L12 Rh3Zr in Pm-3m, #221 by r2SCAN -> unit cell volume 60.68 Å³, number of formula units Z 1, volume per atom 15.17 Å³
tetragonal BiOBr in P4/nmm, #129 by r2SCAN -> unit cell volume (Z = 2) 131.0 Å³
Hf6CuAg5 in Cmm2 by r2SCAN -> unit cell volume (24 atoms) 453.7 Å³
WSnPtS6 in C2, #5 by rev-vdW-DF2 -> unit cell volume 383.3 Å³, number of formula units Z 2
L10 PdPt in P4/mmm by PBEsol -> unit cell volume 29.60 Å³, number of atoms in the cell 2
K5CuAs2 in R-3m by r²SCAN+rVV10 -> unit cell volume (hexagonal axes, Z = 3) 722.2 Å³, volume per atom 30.09 Å³
FeMgAs2O7 in P2_1/c, #14 by r²SCAN+U -> unit cell volume (44 atoms) 539.9 Å³, volume per atom 12.27 Å³
AlGa2P3 in I-4m2, #119 by PBEsol -> unit cell volume 246.4 Å³, number of formula units Z 2, volume per atom 20.53 Å³